Sc₂NiO₄ in Fd3̄m, cubic by r²SCAN+U => unit-cell volume 667.5 Å³, number of atoms in the cell 56
Pd₄B in Pm, monoclinic by DFT-r2SCAN => unit cell volume (Z = 3) 199.9 Å³